Simulation summary

With DFT-r2SCAN, we obtain for tetragonal Pd$_{6}$CuZn$_{2}$ [P4$_{2}$/mnm] a formation enthalpy of -0.35 eV/atom. With SCAN, we obtain for Sc2SiSe [R-3m] (remark: doubtful: it includes the strain energy of another functional's geometry) a formation enthalpy of -1.32 eV/atom. With DFT-r2SCAN, we obtain for tetragonal AgCu$_{2}$SbSe$_{4}$ [I$\bar{4}$2m] a mean atomic volume of 24.2 Å^3/atom. With DFT-r2SCAN, we obtain for monoclinic CsLa(CO$_{3}$)$_{2}$ [C2/c] a modulus of rigidity (G) of 20.5 GPa, a Young's modulus of elasticity of 54.2 GPa, a Poisson's ratio ν of 0.32, a crystallographic density D$_{x}$ of 4.11 g/cm³, a bulk modulus −V(∂P/∂V) of 46.1 GPa and a Ranganathan–Ostoja-Starzewski anisotropy index of 3.6.